Calculated properties

1. tetragonal GaCdAg6 (space group P4/mmm): LDA unit cell volume (8 atoms) 130.2 Å³
2. CdIrSn2 (space group Cmcm): r2SCAN volume of the conventional unit cell (Z = 4) 335.5 Å³
3. tetragonal NiCuZr4 (space group I422): PBEsol unit cell volume 216.2 Å³, number of formula units Z 2, volume per atom 18.02 Å³
4. orthorhombic Sc7Ge2Te2 (space group Imm2): r2SCAN volume of the unit cell (22 atoms) 493.5 Å³
5. orthorhombic ordered Sn0.125Ge0.875 (space group Pmm2): PET-MAD-S 1.6 (machine-learned potential) volume of the conventional unit cell 195.7 Å³, number of atoms in the cell 8, volume per atom 24.46 Å³
6. monoclinic Sr3AsP (space group P21/c): r2SCAN unit cell volume (Z = 4) 639.4 Å³
7. monoclinic Pd8NbZr3 (space group C2/m): PET-MAD-S 1.6 (machine-learned potential) volume of the conventional unit cell 403.6 Å³, number of formula units Z 2
8. rock-salt dysprosium phosphide: PBEsol cell volume V (8 atoms) 174.8 Å³
9. orthorhombic Pb2ZrTiO6 (PZT 50/50) (space group Amm2): PBE unit-cell volume 287.0 Å³, number of atoms in the cell 20
10. monoclinic In2CdCu2Se3S2 (space group Cm): PET-OMAD-S (machine-learned potential) unit cell volume 467.7 Å³, number of formula units Z 2
11. monoclinic Pt2AsP3 (space group P21): r2SCAN unit cell volume 194.8 Å³, number of formula units Z 2
12. trigonal MgF2 (magnesium fluoride) (space group P-31m): r2SCAN cell volume V 95.94 Å³, number of formula units Z 3, volume per atom 10.66 Å³
13. tetragonal molybdenum digermanide: MS-B86bl unit cell volume (6 atoms) 90.04 Å³, volume per atom 15.01 Å³
14. orthorhombic SnGe5C2 (space group Cmm2): PET-OMat-S (machine-learned potential) volume of the unit cell 298.3 Å³, number of formula units Z 2
15. orthorhombic Pd5Fe (space group Cmmm): PBEsol unit cell volume (12 atoms) 170.0 Å³, volume per atom 14.17 Å³
16. trigonal Zn2HgS2Se (space group P3m1): Stillinger-Weber (force field) volume of the conventional unit cell (Z = 1) 135.9 Å³